DFT results

| Compound | Space group | Theory | Net magnetic moment [μB per formula unit] |
|---|---|---|---|
| tetragonal Ta-Hg compound Ta2Hg | I4/mmm, No. 139 | r²SCAN | 0.00 |